Computed values

We ran DFT (PBE) on rhombohedral Cr2Se3 and found that its net moment is 6.0 μB/formula unit. When PdCo5NiAgIn4 in #25 is calculated with DFT-LDA (remark: another spin order may be lower), the total magnetic moment per formula unit is 5.69 μB. When V3SnO8 in #71 is calculated with DFT (PBEsol) (remark: another spin order may be lower), the net moment per formula unit is 3.0 μB. When Rb2LiVBr6 in #12 is calculated with r²SCAN+U+rVV10, the net moment per formula unit is 0.00 μB. We ran revTPSS on Pd3Co3Si2Ge in Pm (remark: another spin order may be lower) and found that its total spin moment is 2.44 μB per formula unit. We ran r²SCAN+rVV10 on BaSr2MgSi2O8 in P-3m1 and found that its magnetic moment per formula unit is 0.00 μB. We ran r2SCAN meta-GGA on ThIr2B3 in P6/mmm and found that its magnetic moment per formula unit is 0.00 μB. We ran r2SCAN meta-GGA on LaCr2SiGeC in P4mm (remark: another spin order may be lower) and found that its net magnetic moment is 3.51 μB/formula unit. We ran HSE06 hybrid DFT on K2SrSnO4 in #82 and found that its total magnetic moment is 0.00 μB/formula unit. When Zr4CoNiAs2 in #6 is calculated with r2SCAN meta-GGA, the total magnetic moment is 0.00 μB/formula unit. When MnFe5Co6 in #65 is calculated with r2SCAN meta-GGA (remark: another spin order may be lower), the magnetic moment is 26.94 μB/formula unit. When CoNiSi in #38 is calculated with DFT (PBEsol), the magnetic moment per formula unit is 0.48 μB.